Simulation summary

Within DFT-HSE06, BaDyFe4O7 in P21 (remark: 4f levels left out) is found to have a calculated band gap E_g of 2.31 eV.